Simulation summary

Crystal & Space group & Case & Method & Remark & Result \\
\hline
Fr2TlLaCl6 & Fm-3m & - & r²SCAN+rVV10 & - & energy above hull (E$_{hull}$) 58 meV per atom; density 4.33 g/cm^3; energy of formation including the spin-orbit interaction -2.248 eV/atom \\
GaIn$_7$Se$_6$S$_2$ & P3m1, #156 & S$_{\mathrm{i}}^{0}$, 48-atom cell, μ$_i$ = μ$_i$(pure element) & HSE06+D3(BJ) & doubtful: it includes the strain energy of another functional's geometry & E$_f$ 0.63 eV \\
AlAgNiTi & F-43m, #216 & - & vdW-DF-cx & - & softest optical mode frequency at q = 0 (negative if unstable) 169.7 cm^-1 \\
Zn$_2$Mg$_9$Ba$_3$ & Immm, #71 & - & r²SCAN & - & mean Bader basin volume V$_{Bader}$ of Ba 33.1 Å³; mean Bader basin volume V$_{Bader}$ of Mg 24.1 Å³; mean Bader basin volume V$_{Bader}$ of Zn 51.4 Å³ \\
PbNaSI & R3m, #160 & - & r²SCAN shifted to the HSE06 gap+SOC & - & calculated absorption onset energy minus bandgap 0.01 eV; energy at which direct absorption first reaches 10 per micrometre 2.81 eV; coefficient of direct absorption for 589 nm light 0.00 per μm; ideal solar cell efficiency η (thickness L = 0.5 μm, direct absorption) 14.5 % \\
TaBa$_3$NaS$_6$ & R-3c, #167 & - & r²SCAN+rVV10 & - & average electron effective mass 0.96 m_0 \\
Ga4SeS3 & Cmmm & - & PET-OMAD-S (machine-learned potential) & - & Voigt–Reuss–Hill shear modulus 25.47 GPa; isotropic Young's modulus in the Voigt–Reuss–Hill (VRH) scheme 68.01 GPa; Poisson's ratio (Hill) 0.335; polycrystalline P-wave velocity 4.454 km s⁻¹; polycrystalline shear wave velocity 2.219 km s⁻¹; θ$_D$^el 281.7 K \\
potassium hexafluororuthenate(V) & R-3m, #166 & - & r²SCAN & - & second-order elastic constant C$_{11}$ 39.4 GPa; second-order elastic constant C$_{12}$ 20.2 GPa; second-order elastic constant C$_{13}$ 9.0 GPa; second-order elastic constant C$_{33}$ 42.0 GPa; second-order elastic constant C$_{44}$ 7.5 GPa; second-order elastic constant C$_{14}$ 0.0 GPa \\
SmPr$_2$Rb$_3$Se$_6$ & C2/m, #12 & - & HSE06 & 4f levels left out & calculated E$_g$ 2.65 eV \\
ThCe$_2$CaN$_4$(100) surface & I4/mmm, #139 & - & r²SCAN & - & work function Φ 1.57 eV \\
Al$_2$ZnPdSc$_4$ & R-3m, #166 & V$_{\mathrm{Zn}}^{0}$, 32-atom cell, μ$_i$ = μ$_i$(pure element) & PBEsol & - & E$_f$ 1.83 eV \\
TiSi$_3$TaC$_5$ & P3m1, #156 & Zr$_{\mathrm{Ta}}$, 1 out of 4 & PET-OMAD-S (machine-learned potential) & - & energy of substitution -0.08 eV \\
Mo$_5$Ge$_3$ (100)/Sr$_2$Si (100) interface & - & - & r²SCAN+rVV10 & this method failed a lab check: work of separation & interface separation energy 1.94 J/m^2 \\
Co (0001) on top of matlockite-structured LaOCl (001) & - & - & r²SCAN+rVV10 & this method failed a lab check: a work of adhesion's change between two substrates & work of interfacial separation per unit area 0.57 J/m^2; work of adhesion (lesser of the work of separation and twice the metal surface energy) 0.57 J/m^2; Young's contact angle 141 deg \\
amorphous Al0.9P0.1O1.6 on 4H-SiC & - & - & r²SCAN with hybrid band edges & a learned potential made the glass & valence band discontinuity (barrier for holes) 3.089 eV \\
Ga$_2$CrV$_5$ & I4/mmm, #139 & - & r²SCAN & - & abs(C$_Q$) for Ga 17.0 MHz; maximum gallium nuclear quadrupole resonance (NQR) frequency 8.52 MHz \\
Mg3In2F8 & C2/m & - & r²SCAN+rVV10 & - & second-order elastic constant C$_{46}$ -6.5 GPa \\
BaZn2Sn2 & P4/nmm & - & PBEsol+SOC & - & intraband plasma frequency Ω$_p$ 4.5 eV; root mean square electron velocity on the Fermi surface 0.83 ×10⁶ m/s; Fermi-level density of states g(E$_F$) summed over spin 0.28 per eV per atom; electron-phonon interaction constant λ$_{el}$-ph 0.43; transport e-ph coupling strength (λ$_{tr}$) 0.41; phonon energy at which the cumulative transport electron-phonon coupling reaches half its total 8.8 meV \\
CdCuAgSiTe$_4$ & I-4, #82 & Li$_{\mathrm{Cd}}$ & r²SCAN+rVV10 with HSE06 band edges & - & (0/-) defect level above the top of the valence band 0.04 eV; (0/-) defect level below the bottom of the conduction band 1.13 eV \\
a-Ge–Te–Se (30 at.% Ge, 9 at.% Te and 61 at.% Se) & - & - & r²SCAN+rVV10 & a learned potential made the glass & electronic dielectric constant 6.90; static dielectric constant κ 9.57 \\
Y3Pt3InSn2 & Amm2 & - & r²SCAN & - & mean Bader basin volume V$_{Bader}$ of Y 15.1 Å³; mean Bader basin volume V$_{Bader}$ of Pt 27.4 Å³; mean Bader basin volume V$_{Bader}$ of In 21.3 Å³; mean Bader basin volume V$_{Bader}$ of Sn 22.8 Å³ \\
Nb$_4$O$_5$ (201)/CoSi$_2$ (111) interface & - & - & r²SCAN+rVV10 & - & interface separation energy 1.79 J/m^2; shortest interfacial contact distance 1.75 Å; contact potential difference Φ(Nb$_4$O$_5$) − Φ(CoSi$_2$) -1.33 eV \\
Mn$_5$P$_6$O$_{22}$ & P2$_1$/c, #14 & - & r²SCAN+U & - & net magnetic moment μ 0.64 μB/atom \\
Ti2AuIn & P4/mmm & - & r²SCAN & - & interband contribution to ε$_2$ at 0.5 eV 36; interband contribution to ε$_2$ at 0.75 eV 31; interband contribution to ε$_2$ at 1 eV 23; interband contribution to ε$_2$ at 1.25 eV 21; interband contribution to ε$_2$ at 1.5 eV 18; interband contribution to ε$_2$ at 2 eV 14 \\